First-principles data

When triclinic Ba18Y11IrMo6O54 (P-1) is calculated with r²SCAN, the unit cell volume (90 atoms) is 1370 Å³.